Computed values

With r²SCAN, we obtain for ScRhGaAl<sub>4</sub> in P4/mmm a D(E<sub>F</sub>) of 0.28 per eV per atom.

Calculations on Er2CoGe2 in C2/m with r²SCAN yield a D(E<sub>F</sub>) of 0.50 per eV per atom.